Computed values

According to r²SCAN+U+rVV10, Cu6CrO8 (Fm-3m) has a theoretical band gap of 0.7 eV.

According to HSE06 + SOC, electrons in Ba2BiInO6 (Fm-3m) has a highest power factor over relaxation time (300 K) of 1.6 ×10¹⁰ W/(m K² s), a highest power factor over relaxation time (600 K) of 4.3 ×10¹⁰ W/(m K² s) and a highest power factor over relaxation time (900 K) of 7.8 ×10¹⁰ W/(m K² s).

According to HSE, TlSbO3 (P2_13, #198) has a theoretical band gap of 1.6 eV.

According to r²SCAN with HSE06 band edges, a Cl atom occupying a S lattice site in 6H-ZnS (Wyckoff position 2a (0, 0, 0.13)) (remark: further charges may be stable) has a transition level above valence band (+1/-1) of 3.29 eV and a transition level below conduction band (+1/-1) of 0.10 eV.

According to r²SCAN+D3(BJ), a two-dimensional structure of PtS2 (R-3m, #166) (thickness 1 layer) has a cleavage energy of 0.4 J/m2.

According to GGA-PBEsol, CaTlInPbBr6 (R3, #146) has a volume of 36 Å³/atom.

At the r²SCAN level, BaAu3Ga4 (P4/mmm, #123) shows a mean Bader charge (Ba) of 1.33 e, a mean Bader charge (Au) of -1.03 e and a mean Bader charge (Ga) of 0.44 e.

At the LDA level, CdHgZnSe3 (P3m1, #156) shows a formation energy of -0.4 eV/atom.

According to r²SCAN, Na2CeBiS4 (P2/m, #10) has an energy above hull of 0.0 meV/atom, a cohesive energy of 4.02 eV/atom, a density of 4.45 g/cm³ and a formation energy with spin-orbit coupling of -1.441 eV/atom.

According to HSE, a pair made of a Si atom occupying an Al lattice site and a Cl atom occupying an O lattice site in sapphire (Al2O3) (remark: shallow levels aren't counted) has a highest stable charge of 2 e.

At the r²SCAN shifted to the HSE06 gap + SOC level, LuBiCl6 (C2, #5) shows an onset of direct absorption at 1 per μm of 3.93 eV, a theoretical onset above band gap of 0.07 eV, an onset of direct absorption at 10 per μm of 3.93 eV, a direct absorption at 589 nm of 0.00 per μm and an efficiency of an ideal solar cell 0.5 μm thick by direct absorption of 0.1 %.

According to r²SCAN, Nb2W6Mo3 (C2/m, #12) has a plasma frequency of 6.40 eV, a rms Fermi velocity of 7.64 ×10⁵ m/s, a resistivity times mean free path of 9.70 ×10⁻¹⁶ Ω m², a lowest plasma frequency of 5.85 eV, a highest plasma frequency of 6.86 eV and a resistivity times mean free path along best axis of 8.22 ×10⁻¹⁶ Ω m².

According to r²SCAN, a (001)-oriented α-ThSi2-type CaSi2 surface (terminated by a half-occupied layer of Si over Si and, on the other side, terminated by a half-occupied layer of Si over Ca) has a mean surface energy of 1.09 J/m² and a mean tensile surface stress averaged over directions of 2.2 N/m.

According to r²SCAN, Ba4RuSi (P4/nmm, #129) has a largest atomic moment of 0.06 μB, a magnetisation of 0.00 T, a size of the spin polarisation at Fermi level of 0.00 % and a lead of parallel spins over the best other order of -12 meV per magnetic atom.

At the HSE06 + SOC level, Ag2HgGeS4 (I-42m, #121) shows a undoped Seebeck coefficient (900 K) of -488 μV/K.

According to r²SCAN, CrMnIr4Ga2 (P4/mmm, #123) has a mean Bader basin volume (Cr) of 8.9 Å³, a mean Bader basin volume (Mn) of 9.2 Å³, a mean Bader basin volume (Ir) of 18.1 Å³ and a mean Bader basin volume (Ga) of 10.0 Å³.